Calculations on orthorhombic TiSiC₂ in No. 26 with PET-MAD-S 1.6 (machine-learned potential) yield a lowest optical phonon at the zone centre (negative if imaginary) of 168.1 cm⁻¹.
With PBEsol, we obtain for tetragonal Zn₂Pd₂La₄BC in No. 139 (ε_[100] = -2.4%, uniaxial) a lowest optical phonon at the zone centre (negative if imaginary) of -35.31 cm⁻¹.
With PBEsol, we obtain for tetragonal SiS₂ ((001) biaxial strain, ε = +1.6%) a lowest optical phonon at the zone centre (negative if imaginary) of 113.3 cm⁻¹, a mean lattice thermal conductivity at 300 K of 10.96 W/(m K), a lattice thermal conductivity across the c axis at 300 K of 10.28 W/(m K), a lattice thermal conductivity along the c axis at 300 K of 12.31 W/(m K) and a mean lattice thermal conductivity at 300 K with a single isotope of each element of 11.12 W/(m K).
Calculations on cubic GaRuMnNb in No. 216 with PBEsol yield a lowest optical phonon at the zone centre (negative if imaginary) of 195.1 cm⁻¹.
With PBEsol, we obtain for cubic Cu₄RhW in No. 216 a lowest optical phonon at the zone centre (negative if imaginary) of 96.09 cm⁻¹, an electron-phonon coupling constant λ of 0.724 and an electrons' mean free path at 300 K of 1.945 nm.
With optB88-vdW, we obtain for orthorhombic Ag₂AsS₃ in No. 44 a lowest optical phonon at the zone centre (negative if imaginary) of 36.55 cm⁻¹.
Calculations on hcp Au in No. 194 with LDA yield a lowest optical phonon at the zone centre (negative if imaginary) of 61.41 cm⁻¹.
With PBEsol, we obtain for orthorhombic MgZnBaTe₃ in No. 63 a lowest optical phonon at the zone centre (negative if imaginary) of -45.54 cm⁻¹.
With SevenNet-0 (machine-learned potential), we obtain for orthorhombic ZnSr₂PAs in No. 36 a lowest optical phonon at the zone centre (negative if imaginary) of 65.23 cm⁻¹.
Calculations on In5GaS8 in I-4 (at 8 GPa) with PET-OMAD-S (machine-learned potential) (remark: doubtful: it relaxed to a cell whose proportions differ from the given one's by over 8%) yield a lowest optical phonon at the zone centre (negative if imaginary) of -44.42 cm⁻¹.
With r²SCAN, we obtain for trigonal CoFe₂ in No. 164 a lowest optical phonon at the zone centre (negative if imaginary) of 213.9 cm⁻¹.
With PBEsol, we obtain for hexagonal SnZrHfC in No. 186 a lowest optical phonon at the zone centre (negative if imaginary) of 58.96 cm⁻¹, a resistivity from phonons at 300 K (in the basal plane) of 14.18 μΩ cm, a resistivity from phonons at 300 K (along c) of 25.34 μΩ cm, an electron-phonon coupling constant λ of 0.374 and an electrons' mean free path at 300 K of 9.688 nm.
With PET-OMAD-S (machine-learned potential), we obtain for tetragonal RuNbTa₂ in No. 123 ((100) biaxial strain, ε = -1.5%) a lowest optical phonon at the zone centre (negative if imaginary) of 116.9 cm⁻¹.
With HSE06, we obtain for tetragonal Ga₂ZrLuLa in No. 119 (under 4 GPa) a lowest optical phonon at the zone centre (negative if imaginary) of 89.12 cm⁻¹.
With r²SCAN, we obtain for monoclinic SiO₂ in No. 14 ((001) biaxial strain, ε = -2.4%) a lowest optical phonon at the zone centre (negative if imaginary) of 37.08 cm⁻¹, a mean electronic relative permittivity of 2.247 and a long-wavelength refractive index (mean over directions) of 1.499. Measurements on unstrained SiO2 (quartz, P3121) find a refractive index of 1.55 (visible range). Measurements on unstrained SiO2 (α-quartz, P3121) find an electronic permittivity of 2.4.
Calculations on tetragonal GaAg₃Sr in No. 107 with r²SCAN yield a lowest optical phonon at the zone centre (negative if imaginary) of 12.05 cm⁻¹.